DFT results

| Compound | Space group | Method | Unit cell volume [Å³] | Number of atoms in the cell |
|---|---|---|---|---|
| GaTeS | P2₁/c | PET-OMAD-S (machine-learned potential) | 283.3 | 12 |